Computed values

Sr3Nb6Si4O26 in Pmn2_1, no. 31; DFT-r2SCAN; volume of the conventional unit cell 1059 Å³; number of formula units Z 2
RbLaTe4 in P4/nbm; r2SCAN+rVV10; volume of the conventional unit cell 446.6 Å³; number of formula units Z 2
CoGa2Se4 in P-3m1, no. 164; r2SCAN+rVV10; volume of the conventional unit cell 154.6 Å³; number of formula units Z 1
InAuO in Cmme, no. 67; DFT-PBEsol; volume of the conventional unit cell 232.3 Å³; number of atoms in the cell 12
TlCuSnTe3 in P21/m; DFT-r2SCAN; volume of the conventional unit cell (12 atoms) 368.5 Å³
Ti5Ir6Al in Immm, no. 71; vdW-DF3-opt2; volume of the conventional unit cell (24 atoms) 350.6 Å³; volume per atom 14.61 Å³
RhPtCd4 in I4/mmm, no. 139; DFT-PBEsol; volume of the conventional unit cell 247.4 Å³; number of atoms in the cell 12
WNi2Si3 in R3m; DFT-r2SCAN; volume of the conventional unit cell (hexagonal axes, Z = 3) 245.5 Å³; volume per atom 13.64 Å³
ZnCd3O4 in P-43m, no. 215; DFT-PBEsol; volume of the conventional unit cell 120.4 Å³; number of formula units Z 1
SrCrFeP2 in I-4m2, no. 119; DFT-r2SCAN; volume of the conventional unit cell 186.7 Å³; number of atoms in the cell 10
PdPb2 in I4/mcm, no. 140; optB86b-vdW; volume of the conventional unit cell 283.1 Å³; number of formula units Z 4
Er2Pd3Ga5 in Cmc2_1, no. 36; DFT-r2SCAN; volume of the conventional unit cell 704.8 Å³; number of formula units Z 4
NiPtSn4 in P4/mmm, no. 123; DFT-r2SCAN; volume of the conventional unit cell 128.7 Å³; number of atoms in the cell 6
strontium polonide in Fm-3m, no. 225; DFT-HSE06; volume of the conventional unit cell (Z = 4) 321.0 Å³
C11b Cr2Al; DFT-r2SCAN; volume of the conventional unit cell 74.10 Å³; number of formula units Z 2
Pu2C3-type thorium sesquicarbide; DFT-r2SCAN; volume of the conventional unit cell 629.6 Å³; number of atoms in the cell 40
IrRh2CoAl4 in R-3m; MACE-MPA-0 (machine-learned potential); volume of the conventional unit cell (hexagonal axes, Z = 3) 316.5 Å³
CaPbMo2O8 in I-4, no. 82; PET-OMAD-S (machine-learned potential); volume of the conventional unit cell 330.0 Å³; number of formula units Z 2
Si3C in Fmm2, no. 42; DFT (LDA); volume of the conventional unit cell (16 atoms) 241.2 Å³; volume per atom 15.08 Å³
Hf2ZrIn3 in Cmmm; DFT-r2SCAN; volume of the conventional unit cell 258.5 Å³; number of formula units Z 2
orthorhombic calcium fluoride; DFT-r2SCAN; volume of the conventional unit cell (12 atoms) 147.2 Å³; volume per atom 12.27 Å³
Si2CGe in P3m1, no. 156; PET-MAD-S 1.6 (machine-learned potential); volume of the conventional unit cell (Z = 1) 60.50 Å³
Zr5GeSb3 in P6_3/mcm, no. 193; DFT-r2SCAN; volume of the conventional unit cell (18 atoms) 382.0 Å³; volume per atom 21.22 Å³
Ti2Bi in I4/mmm, no. 139; HISS; volume of the conventional unit cell 234.6 Å³; number of formula units Z 4
Na2TlPuBr6 in R3, no. 146; r2SCAN+U; volume of the conventional unit cell (hexagonal axes, 30 atoms) 1028 Å³; volume per atom 34.27 Å³
Co2PtNiGe8 in C2/m, no. 12; DFT-r2SCAN; volume of the conventional unit cell 373.8 Å³; number of formula units Z 2
Be3PdTe4 in P-4m2; r2SCAN+rVV10; volume of the conventional unit cell 373.6 Å³; number of atoms in the cell 16
Al2V4O13 in C2, no. 5; DFT-PBE; volume of the conventional unit cell (38 atoms) 1085 Å³; volume per atom 28.54 Å³
Sc3In2N5 in I4/mmm; PET-MAD-S 1.6 (machine-learned potential); volume of the conventional unit cell 237.0 Å³; number of formula units Z 2
La3AlO in Pm-3m; r2SCAN+rVV10; volume of the conventional unit cell (5 atoms) 126.4 Å³
Ta2NbHfN4 in Pmm2, no. 25; rVV10; volume of the conventional unit cell 91.83 Å³; number of atoms in the cell 8; volume per atom 11.48 Å³
Cs2Sn2Br5I in Amm2, no. 38; DFT-r2SCAN; volume of the conventional unit cell (20 atoms) 823.2 Å³